## orthorhombic TaCo₂B₄ (Immm, no. 71)
DFT (r2SCAN) results
heat capacity Cv at 50 K: 9.1 J/(mol K)
heat capacity Cv at 100 K: 39.2 J/(mol K)
heat capacity Cv at 200 K: 86.8 J/(mol K)
heat capacity Cv at 298 K: 118.3 J/(mol K)
heat capacity Cv at 600 K: 156.1 J/(mol K)
heat capacity Cv at 1000 K: 167.3 J/(mol K)

## monoclinic PuH₂CP₂O₆ (C2/m, no. 12)
DFT (r2SCAN) results
heat capacity Cv at 50 K: 28 J/(mol K)
heat capacity Cv at 100 K: 70 J/(mol K)
heat capacity Cv at 200 K: 130 J/(mol K)
heat capacity Cv at 298 K: 170 J/(mol K)
heat capacity Cv at 600 K: 236 J/(mol K)
heat capacity Cv at 1000 K: 266 J/(mol K)

## trigonal NiZrTeO₆ (P3̄1c, no. 163)
r2SCAN+U results
heat capacity Cv at 50 K: 24.3 J/(mol K)
heat capacity Cv at 100 K: 63.9 J/(mol K)
heat capacity Cv at 200 K: 128.7 J/(mol K)
heat capacity Cv at 298 K: 166.5 J/(mol K)
heat capacity Cv at 600 K: 207.0 J/(mol K)
heat capacity Cv at 1000 K: 217.8 J/(mol K)

## monoclinic CaMg₂Al₂N₄ (Cm, no. 8)
DFT (r2SCAN) results
heat capacity Cv at 50 K: 10.8 J/(mol K)
heat capacity Cv at 100 K: 45.9 J/(mol K)
heat capacity Cv at 200 K: 114.3 J/(mol K)
heat capacity Cv at 298 K: 156.6 J/(mol K)
heat capacity Cv at 600 K: 202.5 J/(mol K)
heat capacity Cv at 1000 K: 216.0 J/(mol K)

## tetragonal AgGaO₂ (silver gallium oxide) (I4̄2d, no. 122)
DFT (r2SCAN) results
heat capacity Cv at 50 K: 26.4 J/(mol K)
heat capacity Cv at 100 K: 45.2 J/(mol K)
heat capacity Cv at 200 K: 68.0 J/(mol K)
heat capacity Cv at 298 K: 80.4 J/(mol K)
heat capacity Cv at 600 K: 93.6 J/(mol K)
heat capacity Cv at 1000 K: 97.6 J/(mol K)

## Mg3PdO2(BO3)2 (C2/m)
DFT (r2SCAN) results
heat capacity Cv at 50 K: 13 J/(mol K)
heat capacity Cv at 100 K: 62 J/(mol K)
heat capacity Cv at 200 K: 162 J/(mol K)
heat capacity Cv at 298 K: 224 J/(mol K)
heat capacity Cv at 600 K: 301 J/(mol K)
heat capacity Cv at 1000 K: 329 J/(mol K)

## orthorhombic MnCo₆Al₅ (Cmmm, no. 65)
DFT (r2SCAN) results
heat capacity Cv at 50 K: 23 J/(mol K)
heat capacity Cv at 100 K: 109 J/(mol K)
heat capacity Cv at 200 K: 220 J/(mol K)
heat capacity Cv at 298 K: 258 J/(mol K)
heat capacity Cv at 600 K: 288 J/(mol K)
heat capacity Cv at 1000 K: 295 J/(mol K)

## hexagonal BaMo₃Te₃ (P6₃/m, no. 176)
r2SCAN+rVV10 results
heat capacity Cv at 50 K: 65.8 J/(mol K)
heat capacity Cv at 100 K: 122.5 J/(mol K)
heat capacity Cv at 200 K: 157.5 J/(mol K)
heat capacity Cv at 298 K: 166.6 J/(mol K)
heat capacity Cv at 600 K: 172.2 J/(mol K)
heat capacity Cv at 1000 K: 173.6 J/(mol K)

## tetragonal LaCrO₄ (lanthanum chromate(V)) (I4₁/amd, no. 141)
r2SCAN+U results
heat capacity Cv at 50 K: 23.4 J/(mol K)
heat capacity Cv at 100 K: 58.2 J/(mol K)
heat capacity Cv at 200 K: 95.4 J/(mol K)
heat capacity Cv at 298 K: 114.6 J/(mol K)
heat capacity Cv at 600 K: 137.4 J/(mol K)
heat capacity Cv at 1000 K: 144.6 J/(mol K)

## rhombohedral ScAl(BO₃)₂ (R3̄, no. 148)
DFT (r2SCAN) results
heat capacity Cv at 50 K: 6 J/(mol K)
heat capacity Cv at 100 K: 37 J/(mol K)
heat capacity Cv at 200 K: 104 J/(mol K)
heat capacity Cv at 298 K: 147 J/(mol K)
heat capacity Cv at 600 K: 208 J/(mol K)
heat capacity Cv at 1000 K: 232 J/(mol K)

## Rb2AgSb (Cmcm)
r2SCAN+rVV10 results
heat capacity Cv at 50 K: 68.0 J/(mol K)
heat capacity Cv at 100 K: 88.8 J/(mol K)
heat capacity Cv at 200 K: 96.8 J/(mol K)
heat capacity Cv at 298 K: 98.4 J/(mol K)
heat capacity Cv at 600 K: 99.6 J/(mol K)
heat capacity Cv at 1000 K: 99.6 J/(mol K)

## Cs2RbAs2Cl9 (P-3m1)
r2SCAN+rVV10 results
heat capacity Cv at 50 K: 167 J/(mol K)
heat capacity Cv at 100 K: 263 J/(mol K)
heat capacity Cv at 200 K: 321 J/(mol K)
heat capacity Cv at 298 K: 336 J/(mol K)
heat capacity Cv at 600 K: 346 J/(mol K)
heat capacity Cv at 1000 K: 349 J/(mol K)

## L12 TaRh3 (Pm-3m)
DFT (r2SCAN) results
heat capacity Cv at 50 K: 24.0 J/(mol K)
heat capacity Cv at 100 K: 63.2 J/(mol K)
heat capacity Cv at 200 K: 88.0 J/(mol K)
heat capacity Cv at 298 K: 94.4 J/(mol K)
heat capacity Cv at 600 K: 98.4 J/(mol K)
heat capacity Cv at 1000 K: 99.2 J/(mol K)

## Pb2O(SeO4) (C2/m)
DFT (r2SCAN) results
heat capacity Cv at 50 K: 62.4 J/(mol K)
heat capacity Cv at 100 K: 96.8 J/(mol K)
heat capacity Cv at 200 K: 137.6 J/(mol K)
heat capacity Cv at 298 K: 159.2 J/(mol K)
heat capacity Cv at 600 K: 185.6 J/(mol K)
heat capacity Cv at 1000 K: 194.4 J/(mol K)

## YC2 (C2/m)
DFT (r2SCAN) results
heat capacity Cv at 50 K: 6.9 J/(mol K)
heat capacity Cv at 100 K: 21.6 J/(mol K)
heat capacity Cv at 200 K: 42.6 J/(mol K)
heat capacity Cv at 298 K: 52.8 J/(mol K)
heat capacity Cv at 600 K: 65.4 J/(mol K)
heat capacity Cv at 1000 K: 70.5 J/(mol K)

## LaPtSi2 (Cmcm)
DFT (r2SCAN) results
heat capacity Cv at 50 K: 26.4 J/(mol K)
heat capacity Cv at 100 K: 56.8 J/(mol K)
heat capacity Cv at 200 K: 83.2 J/(mol K)
heat capacity Cv at 298 K: 91.6 J/(mol K)
heat capacity Cv at 600 K: 97.6 J/(mol K)
heat capacity Cv at 1000 K: 98.8 J/(mol K)

## Ca3PbH2 (Cmcm)
DFT (r2SCAN) results
heat capacity Cv at 50 K: 41.4 J/(mol K)
heat capacity Cv at 100 K: 73.2 J/(mol K)
heat capacity Cv at 200 K: 93.6 J/(mol K)
heat capacity Cv at 298 K: 106.2 J/(mol K)
heat capacity Cv at 600 K: 130.8 J/(mol K)
heat capacity Cv at 1000 K: 141.6 J/(mol K)